Simulation summary

orthorhombic Cs<sub>2</sub>Y<sub>2</sub>Hg<sub>2</sub>SeS<sub>5</sub> (Amm2, orthorhombic) by vdW-DF-cx => volume of the conventional unit cell 676.8 Å³, number of atoms in the cell 24, volume per atom 28.20 Å³